DFT results

Compound; Space group; Case; Method; Calculated minimum direct band gap [eV]
C5H5Br5; P21/c; at 8 GPa; rVV10; 3.008
delafossite YCuO2; R-3m; -; HSE06 hybrid DFT; 4.215